Calculated properties

[PET-OMat-S (machine-learned potential)] Ba2Sr6Au (Fm-3m): volume of the unit cell = 1916 Å³, number of atoms in the cell = 36, volume per atom = 53.22 Å³
[DFT (r2SCAN)] Ga2GeO5 (Pnma): volume of the unit cell (32 atoms) = 380.8 Å³
[DFT (r2SCAN)] Cu2I3Pt (Imm2): unit-cell volume = 331.1 Å³, number of atoms in the cell = 12
[HISS] GeSi3 (P2/m): conventional cell volume (8 atoms) = 163.8 Å³